Calculated properties

formula; symmetry; theory; remark; result
Sc2InAlN4; R-3m; PBEsol; -; "C_p(300 K) 155.60 J/(mol K); entropy S at T = 298.15 K 135.12 J/(mol K); long-wavelength refractive index n_∞ averaged over polarisation directions 2.920; refractive index difference n_e − n_o -0.041"
AgScS2; P3m1; PET-OMAD-S (machine-learned potential); doubtful: the result may have an error that comes from the set-up or the analysis; C_p(300 K) 93.08 J/(mol K)
Ba2CaSe3; P-3m1; PBEsol; -; "C_p(300 K) 148.56 J/(mol K); entropy S at T = 298.15 K 254.76 J/(mol K); long-wavelength refractive index n_∞ averaged over polarisation directions 2.391; refractive index difference n_e − n_o 0.018"
AgBiF4; P4/mmm, No. 123; PBEsol; -; "C_p(300 K) 145.02 J/(mol K); entropy S at T = 298.15 K 200.22 J/(mol K); long-wavelength refractive index n_∞ averaged over polarisation directions 1.856"
Ca2PBr; R-3m, No. 166; PBEsol; -; "C_p(300 K) 96.48 J/(mol K); entropy S at T = 298.15 K 138.76 J/(mol K); long-wavelength refractive index n_∞ averaged over polarisation directions 2.430"
NbRhSb; F-43m, No. 216; r2SCAN; doubtful: the smearing may have much effect on the result; "C_p(300 K) 75.54 J/(mol K); entropy S at T = 298.15 K 118.11 J/(mol K)"
Sr2CaTe3; P-3m1, No. 164; PBEsol; -; "C_p(300 K) 149.04 J/(mol K); entropy S at T = 298.15 K 265.20 J/(mol K); long-wavelength refractive index n_∞ averaged over polarisation directions 2.541; refractive index difference n_e − n_o 0.002"
InSiCN; P3m1, No. 156; PBEsol; -; "C_p(300 K) 67.12 J/(mol K); entropy S at T = 298.15 K 61.68 J/(mol K); long-wavelength refractive index n_∞ averaged over polarisation directions 2.704"
Cu3AuIn8; Pm-3m, No. 221; PBEsol; -; "C_p(300 K) 304.6 J/(mol K); entropy S at T = 298.15 K 518.4 J/(mol K)"
Sn7C; P-43m, No. 215; r2SCAN; -; "C_p(300 K) 189.12 J/(mol K); entropy S at T = 298.15 K 318.48 J/(mol K)"
AuAlS2; R-3m, No. 166; PBEsol; -; "C_p(300 K) 87.40 J/(mol K); entropy S at T = 298.15 K 119.20 J/(mol K); long-wavelength refractive index n_∞ averaged over polarisation directions 2.843; refractive index difference n_e − n_o 0.363"
RuGe; Pm-3m; r2SCAN; -; "C_p(300 K) 47.74 J/(mol K); entropy S at T = 298.15 K 61.64 J/(mol K)"
B2PN; I-42d, No. 122; PBEsol; -; "C_p(300 K) 49.96 J/(mol K); entropy S at T = 298.15 K 28.496 J/(mol K); long-wavelength refractive index n_∞ averaged over polarisation directions 2.804; refractive index difference n_e − n_o -0.007"